Simulation summary

Q: What does r²SCAN+rVV10 give for ordered CaHg0.5Cd0.5S2 (No. 166)?
A: The unit cell volume (hexagonal axes, 24 atoms) is 519.1 Å³.

Task: estimate the revTPSS result for Ba3 Ge1 S5 (No. 62).
Answer: unit cell volume 994.0 Å³ and number of atoms in the cell 36

Task: estimate the r2SCAN meta-GGA result for Na1 O6 Pr2 Ru1 (No. 14).
Answer: unit cell volume 261.2 Å³ and number of atoms in the cell 20

Task: estimate the DFT (PBEsol) result for Al1 La1 (No. 63).
Answer: unit cell volume 225.3 Å³, number of formula units Z 4 and volume per atom 28.17 Å³

Q: What does RPBE give for hexagonal disilver oxide (No. 164)?
A: The unit cell volume (Z = 1) is 47.01 Å³.

Q: What does PET-OMat-S (machine-learned potential) give for Pb2ZrTiO6 (P4mm)?
A: The unit cell volume (10 atoms) is 142.6 Å³.

Q: What does r²SCAN+rVV10 give for niobium(II) sulfide (No. 221)?
A: The unit cell volume is 112.6 Å³ and the number of atoms in the cell is 6.

Q: What does r²SCANh give for Cr1 Fe1 Ni1 O6 Sn1 (No. 146)?
A: The unit cell volume (hexagonal axes) is 311.1 Å³, the number of formula units Z is 3 and the volume per atom is 10.37 Å³.

Q: What does r2SCAN meta-GGA give for Ag3 Fe1 (No. 225)?
A: The unit cell volume (Z = 4) is 260.9 Å³ and the volume per atom is 16.31 Å³.

Q: What does DFT (PBEsol) give for wurtzite cadmium monoxide?
A: The unit cell volume (4 atoms) is 65.17 Å³.

Q: What does r²SCAN+D3(BJ) give for S2 Se3 Te1 Ti3 (No. 8)?
A: The unit cell volume is 395.3 Å³, the number of formula units Z is 2 and the volume per atom is 21.96 Å³.

Task: estimate the DFT (PBEsol) result for CuAu-ordered Ga0.5Al0.5N.
Answer: unit cell volume (4 atoms) 43.66 Å³